Calculated properties

crystal & symmetry & method & result \\
\hline
In$_4$AlN$_5$ & R3m, No. 160 & r2SCAN & unit cell volume (hexagonal axes) 436.3 Å³; number of atoms in the cell 30; volume per atom 14.54 Å³ \\
K$_5$AuPoO$_2$ & P4/mmm, No. 123 & r²SCAN+rVV10 & unit cell volume 267.0 Å³; number of atoms in the cell 9; volume per atom 29.67 Å³ \\
ZrCr$_2$MnO$_8$ & Cm, No. 8 & r2SCAN & volume of the unit cell 283.9 Å³; number of formula units Z 2 \\
hexagonal PtSn & - & r2SCAN & conventional cell volume (4 atoms) 81.43 Å³ \\